Calculated properties

C3 Cr2 Tm2 (C2/m)
functional: DFT (r2SCAN)
compression modulus: 163 GPa

Na2 P3 Si3 (C2/m)
functional: DFT (r2SCAN)
density-of-states mass of conduction electrons: 2.8 mₑ
NC (300 K): 1.1e+20 cm⁻³
energy separation to the next conduction band: 0.01 eV
hole effective mass mp*: 0.73 mₑ
density-of-states mass md* for holes: 2.6 mₑ
300 K effective density of valence-band states NV: 1.1e+20 cm⁻³

Ag1 Au3 Ca8 (P422)
functional: AM05
E_form: -0.44 eV per atom

Al2 Cs1 Hg1 I8 (P3̄)
functional: r²SCAN+rVV10
formation energy relative to the convex hull: 64 meV/atom
cohesive energy per atom: 2.55 eV per atom
calculated density: 4.62 g/cm3
heat of formation with spin-orbit effects included: -0.812 eV per atom

Ti4Co3 (P63/m)
functional: MEAM (force field)
C44: 67.63 GPa
Voigt-Reuss-Hill Poisson ratio ν_VRH: 0.315
isotropic aggregate VP: 6.072 km/s
polycrystalline transverse sound velocity: 3.155 km/s
Debye temperature ΘD from the average sound velocity: 441.6 K

Ga7AlTe3Se5 (P3m1), at 8 GPa
functional: rev-vdW-DF2
calculated Eg (direct): 0.730 eV

Ag1 F6 K1 (R3̄m), at 1.5 gigapascals
functional: DSH
calculated energy gap: 6.17 eV

2H-MoTe2 (P63/mmc), at 600 K
functional: r²SCAN+rVV10
force from third-order IFCs as % of that from second-order IFCs at classical thermal displacements: 19
four-phonon share of heat-carrying phonon scattering in per cent: 7
coherences' conductivity κC as a percentage of total lattice thermal conductivity: 0.00